compound & symmetry & method & result \\
\hline
tetragonal Ca4BiSbO & I4mm & DFT-r2SCAN & clamped-ion dielectric permittivity ε(∞) 8.12; lowest optical phonon frequency ω_opt(Γ) 71 cm⁻¹; wavenumber of the highest vibrational mode at the Brillouin zone center with TO–LO splitting 375 cm⁻¹; average frequency of the IR-active modes 130 cm⁻¹ \\
monoclinic lithium nitridoborate & C2/c & DFT-r2SCAN & clamped-ion dielectric permittivity ε(∞) 3.62 \\
UO2(SO4) & P42/m & DFT-r2SCAN & clamped-ion dielectric permittivity ε(∞) 2.88; wavenumber of the softest optical phonon 48 cm⁻¹; wavenumber of the highest vibrational mode at the Brillouin zone center with TO–LO splitting 1193 cm⁻¹; Reststrahlen band width (Re ε < 0) within 770–1250 cm⁻¹ 97 cm⁻¹ \\
orthorhombic AlTh2SiN5 & Ima2 & DFT-r2SCAN & clamped-ion dielectric permittivity ε(∞) 7.23; lowest optical phonon frequency ω_opt(Γ) 52 cm⁻¹; wavenumber of the highest vibrational mode at the Brillouin zone center with TO–LO splitting 1027 cm⁻¹; average frequency of the IR-active modes 110 cm⁻¹ \\
alpha-terbium metaborate & - & DFT-r2SCAN & clamped-ion dielectric permittivity ε(∞) 3.16 \\
monoclinic Ca2HoTaO6 & P21/c & DFT-r2SCAN & clamped-ion dielectric permittivity ε(∞) 4.08; lowest optical phonon frequency ω_opt(Γ) 76 cm⁻¹; wavenumber of the highest vibrational mode at the Brillouin zone center with TO–LO splitting 795 cm⁻¹; average frequency of the IR-active modes 124 cm⁻¹ \\
CsVN2 & Fd-3m & DFT-r2SCAN & clamped-ion dielectric permittivity ε(∞) 12.98; lowest optical phonon frequency ω_opt(Γ) 92 cm⁻¹; wavenumber of the highest vibrational mode at the Brillouin zone center with TO–LO splitting 1036 cm⁻¹ \\
fergusonite LuNbO4 & C2/c & DFT-r2SCAN & clamped-ion dielectric permittivity ε(∞) 4.62; lowest optical phonon frequency ω_opt(Γ) 113 cm⁻¹; wavenumber of the highest vibrational mode at the Brillouin zone center with TO–LO splitting 843 cm⁻¹ \\
monoclinic Li3TlCl6 & C2/m & DFT-r2SCAN & clamped-ion dielectric permittivity ε(∞) 3.43 \\
orthorhombic CdBeSi2O6 & C222 & DFT-r2SCAN & clamped-ion dielectric permittivity ε(∞) 2.66; lowest optical phonon frequency ω_opt(Γ) 51 cm⁻¹; wavenumber of the highest vibrational mode at the Brillouin zone center with TO–LO splitting 1133 cm⁻¹ \\
Al2WO6 & P-31m & DFT-r2SCAN & clamped-ion dielectric permittivity ε(∞) 4.84; lowest optical phonon frequency ω_opt(Γ) 263 cm⁻¹; wavenumber of the highest vibrational mode at the Brillouin zone center with TO–LO splitting 879 cm⁻¹ \\
HoGaO3 & P63cm & DFT-r2SCAN & clamped-ion dielectric permittivity ε(∞) 3.91; lowest optical phonon frequency ω_opt(Γ) 79 cm⁻¹; wavenumber of the highest vibrational mode at the Brillouin zone center with TO–LO splitting 725 cm⁻¹; average frequency of the IR-active modes 305 cm⁻¹ \\